[r2SCAN] tetragonal Er2InNi2 (space group P4/mbm) (remark: 4f moments left out): total magnetic moment = 0.00 μB per formula unit
[LDA] tetragonal Al4Co6CuRu (space group I4mm) (remark: another spin order may be lower): total magnetic moment = 6.34 μB per formula unit
[PBEsol] Ir4Pt4CuNi5 (space group P-1): total magnetic moment = 0.46 μB per formula unit
[MS0] tetragonal BaNi2O7Ti2 (space group I4/mmm) (remark: not the ground state): total magnetic moment = 4.00 μB per formula unit
[r2SCAN] orthorhombic BaClSbSr (space group Pnma): total magnetic moment = 0.00 μB per formula unit
[r2SCAN+rVV10] tetragonal Ac2F2SeTe (space group P4/nmm): total magnetic moment = 0.00 μB per formula unit
[r2SCAN+rVV10] hexagonal BC8Rb (space group P-62m): total magnetic moment = 0.00 μB per formula unit
[r2SCAN] rhombohedral B2HfZr (space group R3m): total magnetic moment = 0.00 μB per formula unit